Within DFT (r2SCAN), orthorhombic Sc4BiTe3 [No. 47] is found to have a unit cell volume (8 atoms) of 207.9 Å³ and a volume per atom of 25.99 Å³.
Within DFT (r2SCAN), trigonal YCo2ZnGe2 [No. 164] is found to have a cell volume of 93.12 Å³ and a number of formula units Z of 1.